Simulation summary

r2SCAN+rVV10 run on AgPbOBr (space group P4/nmm) finished: volume = 26.4 Å^3/atom
vdW-DF3-opt2 run on Tl₂Ge₇S₈ (space group P2₁/c) finished: volume = 22.4 Å^3/atom